DFT results

DFT-HSE06 predicts that the Cd-Y-Pt compound Cd2YPt (Cmcm, #63) has a calculated band gap of 0.00 eV.

DFT-r2SCAN gives the yttrium vanadium boride Y2VB6 (P6/mmm, #191) a plasma energy of 3.20 eV, a root mean square (RMS) electron velocity on the Fermi surface of 4.56 ×10⁵ m/s, a figure of merit ρ0λ of 23.7 ×10⁻¹⁶ Ω m², a minimum plasma energy ħω_p of 2.99 eV, an ωp,max of 3.30 eV and a ρ × λ (best axis) of 21.4 ×10⁻¹⁶ Ω m².

WC gives the cesium rubidium tin oxide CsRbSn2O3 (R-3m, #166) a me* of 0.31 m_e.

r2SCAN+rVV10 gives Pmmn CuTe(001) on P42/mnm TaO2(101), fit 3 a separation work of 0.762 J/m², a shortest interatomic distance across the interface of 2.84 Å and a contact potential difference (CPD) of 1.29 eV.

r2SCAN+U gives LiFeV(P2O7)2 (P1) an effective valence band density of states (300 K) of 7.7e+20 per cm³, an energy offset ΔE to the next same-spin valence band of 0.47 eV and a separation of the valence-band edges of the two spin channels of 0.55 eV.

DFT-r2SCAN predicts that the lanthanum gallium telluride La10Ga3Te3 (P-62m, #189) has a magnetic moment at the Ga site of -0.05 μ_B.

DFT-r2SCAN gives Gd2O2Se (P-3m1, #164) a K/G of 1.80, a longitudinal sound velocity of 5.01 km/s, a sound velocity vT (shear mode) of 2.83 km/s, an average sound speed v_avg of 3.15 km/s, a Debye temperature of 357 K and a κ_min of 0.86 W/(m·K).

DFT-r2SCAN predicts that the calcium rhodium boride CaRh3B2 (P6/mmm, #191) has a ħω_max of 85 meV.

r2SCAN with HSE06 band edges predicts that Li_{Be} in magnesium beryllium sulfide MgBe2S3 (Cc, #9) (4a position (0.5, 0.24, 0.99), optimal growth conditions for forming this defect) (remark: further charges may be stable) has a defect formation energy E^f for a mid-gap Fermi level of -0.01 eV.

DFT-PBEsol gives neutral V_{Ti} in hafnium tungsten titanium oxide HfWTi2O8 (Cmmm, #65) (24-atom supercell, referenced to the pure elements) a ΔEf of 4.54 eV.

DFT-r2SCAN predicts that Ba2HfIrO6 (Fm-3m) has an enthalpy of formation of -2.75 eV atom⁻¹.

DFT-r2SCAN predicts that the bismuth titanium oxide Bi2TiO5 (Pnma, #62) has a mh* along b of 0.76 m_e and a hole effective mass along the a axis of 3.3 m_e.